formula & space group & functional & remark & net moment per formula unit [μB] \\
\hline
CoAu2AgIn intermetallic & P3m1, No. 156 & OFR2 & another spin order may be lower & 1.41 \\
Fe2Al2SiTe2 & R-3m, No. 166 & r2SCAN & - & 0.00 \\
Li2NiAl3 intermetallic & P4/mmm, No. 123 & PBE & - & 0.00 \\
YInTe2 (yttrium indium telluride) & R-3m, No. 166 & r2SCAN+rVV10 & - & 0.00 \\
lanthanum trifluoride (LaF3) & P63/mmc, No. 194 & HSE06 & - & 0.00 \\
YScP (yttrium scandium phosphide) & I4/mmm, No. 139 & r2SCAN & - & 1.14 \\
Tl2VI5Br & I4mm, No. 107 & LDA & another spin order may be lower & 1.00 \\
MoCo2B3 (molybdenum cobalt boride) & Pmc21, No. 26 & PBE & another spin order may be lower & 1.00 \\
CoAuSn4 intermetallic & C2/m, No. 12 & rev-vdW-DF2 & another spin order may be lower & 0.52 \\
Mn3Ge & Cmcm & r2SCAN & the magnetic order is undecided & 0.00 \\
GaSiO3 & C2/c & r2SCANh & - & 0.00 \\
Sr2Nb5O10 (strontium niobium oxide) & Amm2, No. 38 & r2SCAN & - & 0.00 \\